DFT results

Crystal; Space group; Case; Theory; Remark; Result
Ti4WCu3; P4/mmm; -1.5% biaxial strain in the (100) plane; r2SCAN; -; "DOS within ~0.2 eV of E_F 0.783 states/eV per atom; spin polarization ratio near the Fermi energy 2.46 %; largest local spin magnetic moment μ_spin 0.762 μB; strain energy 4.092 meV per atom; average in-plane stress (tensile positive) -2.502 GPa"
Ir5W3; Amm2, #38; -; HSE06; -; "DOS within ~0.2 eV of E_F 0.399 states/eV per atom; VRH shear modulus G 233.3 GPa; E_Hill 582.5 GPa; VRH Poisson's ratio 0.248; longitudinal sound speed in the polycrystalline material 5.671 km s⁻¹; transverse acoustic velocity v_T in polycrystalline form 3.281 km s⁻¹"
Au5Nb; Cmmm, #65; -; r2SCAN; -; DOS within ~0.2 eV of E_F 0.802 states/eV per atom
In5IrYb; P4/mmm, #123; -; LAK; -; DOS within ~0.2 eV of E_F 0.351 states/eV per atom
Al2Ag3TaTi4; P4mm, #99; on the lattice of Ti4TaRu3Al2; r2SCAN; -; "DOS within ~0.2 eV of E_F 0.779 states/eV per atom; spin polarization ratio near the Fermi energy -0.49 %; largest local spin magnetic moment μ_spin 0.811 μB"
Bi2PbGa; Fm-3m, #225; -; AM05; doubtful; "DOS within ~0.2 eV of E_F 0.659 states/eV per atom; mean Fermi speed 9.361 10⁵ m/s"
CoRh; I41/amd, #141; (110)-oriented surface, 9.0 Å film; r2SCAN+rVV10; -; "DOS within ~0.2 eV of E_F 0.905 states/eV per atom; spin polarization ratio near the Fermi energy -47.65 %; largest local spin magnetic moment μ_spin 2.233 μB"
InPd5As; P4/mmm, #123; -; r2SCAN; -; DOS within ~0.2 eV of E_F 0.169 states/eV per atom
Sn2Se3; R-3m, #166; -; r2SCAN; -; DOS within ~0.2 eV of E_F 0.343 states/eV per atom
V2ZrScSb2; I4mm, #107; -; HSE06; -; "DOS within ~0.2 eV of E_F 0.419 states/eV per atom; VRH shear modulus G 62.51 GPa; E_Hill 161.4 GPa; stiffness matrix element C11 174.0 GPa; stiffness matrix element C12 101.5 GPa; stiffness matrix element C13 97.83 GPa"
YHfAl; P4/nmm; -; r2SCAN+SOC; -; DOS within ~0.2 eV of E_F 0.881 states/eV per atom
RuCo3; P-6m2; -; OFR2; -; "DOS within ~0.2 eV of E_F 0.977 states/eV per atom; mean Fermi speed 3.366 10⁵ m/s; spin polarization ratio near the Fermi energy -22.50 %; largest local spin magnetic moment μ_spin 1.696 μB"
delafossite CoPdO2; R-3m, #166; +3.6% shear strain between [1-100] and [0001]; vdW-DF-cx; -; "DOS within ~0.2 eV of E_F 0.216 states/eV per atom; mean Fermi speed 4.069 10⁵ m/s"
Pt3Co2Fe; Cm, #8; -; optPBE-vdW; -; "DOS within ~0.2 eV of E_F 1.032 states/eV per atom; spin polarization ratio near the Fermi energy -54.16 %; largest local spin magnetic moment μ_spin 2.756 μB"
LaAl3; Pmmn; -; rev-vdW-DF2; -; DOS within ~0.2 eV of E_F 0.361 states/eV per atom
Pd3SeS5; R3; +2% biaxial strain in the (0001) plane, other dimensions held; r2SCAN+D3(BJ); -; "DOS within ~0.2 eV of E_F 0.305 states/eV per atom; strain energy 9.989 meV per atom; average in-plane stress (tensile positive) 4.433 GPa"